At the DFT-r2SCAN level, V4FeRu (P4/mmm) shows an energy above the hull (EAH) of 36 meV atom⁻¹, an atomization energy per atom of 5.18 eV atom⁻¹, an electronic density of states at the Fermi level N(E_F) of 0.72 per eV per atom, a bare Sommerfeld coefficient of 10.20 mJ/(mol K²) and a mass density of 7.67 g/cm3. At the DFT-r2SCAN level, Lu5Rh4Ge10 (P4/mbm) shows an energy above the hull (EAH) of 0.0 meV atom⁻¹, an atomization energy per atom of 5.11 eV atom⁻¹, an electronic density of states at the Fermi level N(E_F) of 0.34 per eV per atom, a bare Sommerfeld coefficient of 15.4 mJ/(mol K²) and a mass density of 9.57 g/cm3. According to DFT-r2SCAN, Pt2Al3 (Pt → Co substitution at 2 of 8 Pt sites) has a volume change on formation from the elements of 0.641 %, a formation energy of -0.899 eV/atom and a decomposition energy (compound minus competing phases) of 0.041 eV/atom. At the PBEsol+DMFT level, V5Se2 (I4/mmm) shows an electronic heat capacity coefficient of 19.229 mJ/(mol K²).